V4Cr3Fe2 (space group No. 164) by DFT (r2SCAN) => total spin moment 0.00 μB/formula unit
MoRu3Co2 (space group P-6m2) by mBEEF (remark: another spin order may be lower) => magnetic moment 3.31 μB/formula unit
PtAs2 (space group No. 61) by r2SCAN+rVV10 => magnetic moment per formula unit 0.00 μB
GdSnTe (space group No. 129) by r2SCAN+rVV10 (remark: the magnetic order is undecided) => net magnetisation per formula unit 0.00 μB
MoRuGe (space group No. 216) by r2SCAN+rVV10 => magnetic moment per formula unit 0.00 μB
Ni-diopside (CaNiSi2O6) by DFT (r2SCAN) => net magnetic moment 0.00 μB/formula unit
quartz-type BPO4 by DFT (r2SCAN) => magnetic moment 0.00 μB/formula unit
CoRh2In (space group No. 225) by DFT (LDA) => total magnetic moment 2.94 μB per formula unit
WMoO5 (space group No. 14) by r2SCAN+rVV10 => total spin moment per formula unit 0.00 μB
Mn6Ge2P (space group No. 189) by r2SCAN+rVV10 => magnetic moment per formula unit 17.80 μB
Be7C2N2 (space group No. 139) by DFT (r2SCAN) => magnetic moment per formula unit 0.00 μB
ThB12 (space group Fm-3m) by DFT-PBEsol => magnetic moment 0.00 μB/formula unit
LaCuGa3 (space group I4mm) by DFT (r2SCAN) => total magnetic moment per formula unit 0.00 μB
Zn8(SO)(O2)7 (space group No. 146) by r2SCANh => total magnetic moment per formula unit 0.00 μB
Nb4NiSi (space group No. 124) by DFT-PBE => magnetic moment per formula unit 0.00 μB
Fe2Ir5Ni2 (space group No. 12) by HISS (remark: not the ground state) => total spin moment 10.66 μB per formula unit
Nb2OsB2 (space group No. 127) by DFT (r2SCAN) => net moment 0.00 μB/formula unit
Co3Cu2Be2Al2 (space group No. 139) by DFT-PBEsol => magnetic moment 0.00 μB per formula unit
KHg2In2 (space group No. 139) by DFT (r2SCAN) => magnetic moment 0.00 μB/formula unit
ScGaO3 (space group C2/m) by HSEsol => magnetic moment 0.00 μB/formula unit
La3Ga5SiO14 (space group No. 143) by DFT (r2SCAN) => magnetic moment 0.00 μB/formula unit
CsEr2TaW2O12 (space group C2/c) by PBE0 (remark: 4f moments left out) => total magnetic moment 0.00 μB per formula unit
Hf3MoTe3O2F16 (space group No. 5) by r2SCAN+D4 => magnetic moment per formula unit 0.00 μB
Pr2W2O9 (space group No. 14) by hybrid DFT (HSE06) (remark: 4f moments left out) => magnetic moment per formula unit 0.00 μB